FeRhS4(010) surface (#14), 11.0-Å-thick slab by r2SCAN -> spin polarisation of the electronic states near the Fermi level -16.93 %, highest spin magnetic moment among all atomic sites 0.903 μ_B
MnGa2In6 (#189) by r2SCAN (remark: doubtful) -> spin polarisation of the electronic states near the Fermi level -38.93 %
Y2Co3Ru3Ni4 (P6/mmm), 1 + 1 superlattice by PBEsol -> spin polarisation of the electronic states near the Fermi level -33.80 %, highest spin magnetic moment among all atomic sites 1.411 μ_B
SrCoZnP(101) surface (#129), 3.5-Å-thick slab by HSE06 -> spin polarisation of the electronic states near the Fermi level 14.64 %, highest spin magnetic moment among all atomic sites 1.306 μ_B
Hf3FeIr2 (#123), (001) biaxial strain, ε_∥ = +2.4%, ε_⊥ = 0 by SOGGA -> spin polarisation of the electronic states near the Fermi level 28.30 %, highest spin magnetic moment among all atomic sites 0.965 μ_B, strain energy per atom 24.77 meV/atom, average of the two in-plane principal stresses (tension taken as positive) 10.06 GPa
CoNiCl6 (#162), +3% [0001] uniaxial strain, lateral dimensions fixed by LDA -> spin polarisation of the electronic states near the Fermi level 86.99 %, highest spin magnetic moment among all atomic sites 0.739 μ_B
CoCuInBi(010) surface (#26), 5.5-Å-thick slab by PBEsol (remark: doubtful) -> spin polarisation of the electronic states near the Fermi level -37.59 %
NbRu2Fe (#139) by HSE06 -> spin polarisation of the electronic states near the Fermi level -26.70 %, highest spin magnetic moment among all atomic sites 3.764 μ_B